Simulation summary

Calculations on MgRbAsS3 in P21/m with DFT-HSE06 yield a calculated min. direct gap of 2.42 eV and a bandgap calculated with spin–orbit coupling (SOC) of 1.99 eV.